Simulation summary

r²SCAN run on CsAg(NO3)2 in C2/m, #12 finished: vib. entropy (50 K) = 59 J/(mol K), vib. entropy (100 K) = 127 J/(mol K), vib. entropy (200 K) = 220 J/(mol K), vib. entropy (298 K) = 282 J/(mol K), vib. entropy (600 K) = 415 J/(mol K), vib. entropy (1000 K) = 529 J/(mol K)
r2SCAN+U run on stibivanite (VSb2O5) in C2/c, #15 finished: isochoric heat capacity C_V at T = 50 K = 34.4 J/(mol K), isochoric heat capacity C_V at T = 100 K = 72.8 J/(mol K), isochoric heat capacity C_V at T = 200 K = 124.0 J/(mol K), isochoric heat capacity C_V at T = 298 K = 152.8 J/(mol K), isochoric heat capacity C_V at T = 600 K = 184.0 J/(mol K), isochoric heat capacity C_V at T = 1000 K = 193.6 J/(mol K)
r2SCAN, quasi-harmonic to first order, at constant pressure, with the electrons' part, if any run on Pd16B3 in C2/c, #15 finished: heat capacity at constant pressure at 300 K (r2SCAN) = 445 J/(mol K)
r2SCAN, harmonic run on Hf2B2N in R-3m, #166 finished: upper-to-lower edge frequency ratio of the lowest phonon band gap (r2SCAN, 1 if no gap) = 2.04, ZPVE (r²SCAN) = 76.8 meV/atom, vibrational contribution to the entropy at 298 K using the r²SCAN functional = 86.5 J/(mol K)
PBEsol+DMFT run on Nb4CoAs in P4/mcc, #124, (101) facet, 3.9 Å film finished: electronic specific-heat coefficient γ = 12.336 mJ/(mol K²)
r²SCAN run on Y4Ga12Al in Im-3m, #229 finished: energy above the convex hull = 39 meV/atom, cohesive energy per atom = 3.70 eV per atom, electronic density of states at the Fermi level N(E_F) = 0.41 per eV per atom, Sommerfeld parameter γ from the bare DOS at E_F = 16.5 mJ/(mol K²), density = 6.24 g/cc
r²SCAN run on Zr3Rh4 in R-3, #148 finished: vib. entropy (50 K) = 31.5 J/(mol K), vib. entropy (100 K) = 96.6 J/(mol K), vib. entropy (200 K) = 196.7 J/(mol K), vib. entropy (298 K) = 262.5 J/(mol K), vib. entropy (600 K) = 381.5 J/(mol K), vib. entropy (1000 K) = 470.4 J/(mol K)
r²SCAN run on Mg3Mo2Al18 in Fd-3m, #227 finished: vib. entropy (50 K) = 23 J/(mol K), vib. entropy (100 K) = 133 J/(mol K), vib. entropy (200 K) = 386 J/(mol K), vib. entropy (298 K) = 580 J/(mol K), vib. entropy (600 K) = 957 J/(mol K), vib. entropy (1000 K) = 1244 J/(mol K)